Computed values

Mg3HgS4 (space group Pmn21, orthorhombic), F(S), site 2a at 0 0.18 0.63 by r²SCAN with HSE06 band edges => number of unpaired electrons in the +1 charge state 0.00, number of unpaired electrons in the 0 charge state 1, number of unpaired electrons in the -1 charge state 0.00
LiAgO (space group I4/mmm, tetragonal) by r²SCAN => G 25.5 GPa, tensile modulus 68.5 GPa, Poisson's coefficient ν 0.34, density ρ 5.49 g/cm³, bulk modulus 71.6 GPa, elastic anisotropy index Aᵁ 2.0